Computed values

At the r2SCAN+U level, LiV2O2F3 [Cc] shows an electron m* (∥ c) of 1.9 m_0 and an electron effective mass along the b axis of 18 m_0. According to BEEF-vdW, ordered In0.5Al0.5Cl3 [C2] has a minimum optical phonon frequency ω_min at the Γ point (imaginary modes negative) of 78.42 cm^-1. At the r2SCAN level, beryllium zinc tin arsenide (BeZnSn2As4) [I-42m] (for T = 600 K) shows a median mean free path Λ of thermal energy carriers of 87 nm, a median phonon group velocity (heat-carrying modes) of 2.3 km s⁻¹ and a median relaxation time of heat-carrying phonons of 32 ps. At the r2SCAN with spin–orbit coupling level, holes in Sr-Ca-Mg-Sn compound SrCaMg2Sn2 [P3m1] (remark: The undoped crystal's own electrons and holes change the coefficient by 10 μV/K or more up to 10²⁰ per cm³ at 300 K, up to 10²⁰ at 600 K and up to 10²⁰ at 900 K, and the second set's often at heavier doping and lower temperature too. Those values, of which some even have their sign reversed, hang on the overlap, and on giving electrons and holes the same relaxation time. r2SCAN can close a real gap. HSE06 gives these bands no gap) shows a S at carrier concentration 1e+18 cm⁻³ and T = 600 K of -42 μV/K, a S at carrier concentration 1e+19 cm⁻³ and T = 600 K of -41 μV/K, a S at carrier concentration 1e+20 cm⁻³ and T = 600 K of -31 μV/K and a S at carrier concentration 1e+21 cm⁻³ and T = 600 K of 41 μV/K. According to r2SCAN, the Ba-Mg-Zn-In compound BaMgZn2In2 [P-3m1] has an average volume per atom of 25.4 Å³ per atom. According to MACE-MPA-0 (machine-learned potential), Pt2CuAl [P4/mmm] has an average volume per atom of 14.1 Å³ per atom. According to r2SCAN, the Rh-Cu compound RhCu8 [I4/mmm] has an average volume per atom of 11.8 Å³ per atom. At the r2SCAN+rVV10 level, yttrium scandium indium telluride (YScIn2Te4) [P2/m] shows an Y 4d partial density of states at the Fermi level per eV per Y atom of 0.13, a Sc 3d partial density of states at the Fermi level per eV per Sc atom of 0.29, an In 5s partial density of states at the Fermi level per eV per In atom of 0.010, an In 5p partial density of states at the Fermi level per eV per In atom of 0.005, a Te 5s partial density of states at the Fermi level per eV per Te atom of 0.001 and a Te 5p partial density of states at the Fermi level per eV per Te atom of 0.015. At the r2SCAN+rVV10 level, NaAgIn2S4 [I-4] shows a distance to the convex hull of 45 meV atom⁻¹, a cohesive energy of 3.53 eV/atom and a ρ_calc of 4.02 g/cc. According to r2SCAN, zirconium gallium silicide (Zr5GaSi3) [P63/mcm] has a N(E_F) of 0.60 per eV per atom. At the r2SCAN level, Sr2PtNiO6 [R-3] (-1% biaxial strain in the (11-20) plane) shows a cell parameter along the c axis of 12.97 Å, a ρ_calc of 7.485 g/cc, an average nearest-neighbor distance ⟨d_NN⟩ of 2.035 Å, a shortest bond length from O to its first coordination sphere of 1.916 Å, a longest center-to-vertex distance in the O coordination polyhedron of 2.021 Å and an out-of-plane strain ε_⊥ for the (11-20) orientation of 1.004 %. According to r2SCAN+U, Mg6MnO8 [Fm-3m] has a specific heat capacity at 300 K of 0.837 J/g·K. According to r2SCAN with spin–orbit coupling, K2CrSnF6 [C2/m] has an orbital magnetic moment of chromium with spins along [0.78 0 1] of -0.036 Bohr magnetons and a Cr orbital magnetic moment (spin quantization axis along b) of -0.011 Bohr magnetons. According to r2SCAN, Hf3ZrC2Se2 [P3m1] has an avg. Bader vol. (Hf) of 12.7 Å^3, an avg. Bader vol. (Zr) of 13.2 Å^3, an avg. Bader vol. (C) of 14.9 Å^3 and an avg. Bader vol. (Se) of 23.5 Å^3. At the r2SCAN level, LaNiIrSnP [P4/nmm] shows a L* value of 77, a CIELAB a* of 0.00, a colour coordinate b* of 7 and a C*_ab of 7. According to r2SCAN+rVV10, InAlS3 [Cmc21] has a m_e*[100] of 0.34 m_0, an electron effective mass along the b axis of 0.45 m_0 and an electron m* (∥ c) of 0.47 m_0.